{"compound": "Al2CuLi2", "space_group": "R-3m", "method": "r²SCAN", "absorption of a small sphere in water (400 to 700 nm) [μm²/μm³]": 10, "absorption of a small sphere in water (700 to 1350 nm) [μm²/μm³]": 9.4}
{"compound": "AlPdTb", "space_group": "Pnma", "method": "r²SCAN", "absorption of a small sphere in water (400 to 700 nm) [μm²/μm³]": 20, "absorption of a small sphere in water (700 to 1350 nm) [μm²/μm³]": 4.5}